Simulation summary

Compound; Symmetry; Functional; Maximum n-type thermoelectric figure of merit at 900 K (κL scaled from 300 K)
SnCu₂BaSe₄; Ama2; derived from AMSET without the carriers' screening of phonons (r²SCAN's bands fitted to HSE06's, with spin-orbit coupling), and from the phonons' Boltzmann equation (r²SCAN+rVV10); 0.808